DFT results

Within PBEsol, Ge2Na2PbTe4 (C2/m) is found to have a volume of the conventional unit cell of 519.5 Å³, a number of formula units Z of 2 and a volume per atom of 28.86 Å³.

Within vdW-DF-cx, Al2TeS (P4/mmm) is found to have a conventional cell volume of 87.28 Å³ and a number of formula units Z of 1.